Simulation summary

ScAg$_3$Al$_2$ (P6$_3$/mmc, hexagonal), Ta$_{Sc}$, 1 in 6 / r2SCAN+SOC / density of states within about 0.4 eV of the Fermi energy: 0.416 states/eV per atom
Sc$_4$MnCrCo$_6$ (C2/m, monoclinic) / r2SCAN meta-GGA / density of states within about 0.4 eV of the Fermi energy: 0.546 states/eV per atom / spin polarization around the Fermi energy: 19.72 % / max. atomic spin moment m$_s$: 3.363 μB